Calculated properties

1. MgMoN2(0001)/BaCu2O2(100): r²SCAN+rVV10 with HSE06 band edges valence band lineup (MgMoN2 measured from BaCu2O2) 2.01 eV, conduction band lineup (MgMoN2 measured from BaCu2O2) 0.71 eV
2. Na2Se(110)/monoclinic BiVO4(11-1): r²SCAN+rVV10 with HSE06 band edges valence band lineup (Na2Se measured from BiVO4) 1.32 eV, conduction band lineup (Na2Se measured from BiVO4) 1.13 eV
3. Pb3O4(110)/BaZnOS(110): r²SCAN+rVV10 with HSE06 band edges valence band lineup (Pb3O4 measured from BaZnOS) -0.42 eV, conduction band lineup (Pb3O4 measured from BaZnOS) -2.06 eV
4. Ba2ZnN2(001)/RbLaSe2(10-14): r²SCAN+rVV10 with HSE06 band edges valence band lineup (Ba2ZnN2 measured from RbLaSe2) 0.860 eV, conduction band lineup (Ba2ZnN2 measured from RbLaSe2) -0.826 eV